crystal  space group  theory  n_∞  clamped-ion dielectric permittivity ε(∞)  index of refraction at 589 nm  long-wavelength birefringence  birefringence at 589 nm  Abbe number
BaMg3(P2O7)2  P21/c  r²SCAN shifted to the HSE06 gap  1.62  2.61  1.63  0.016  0.017  85